Calculated properties

inverse spinel SnMg2O4 [Imma, #74]
functional: DFT-r2SCAN
unit cell volume: 323.1 Å³
number of atoms in the cell: 28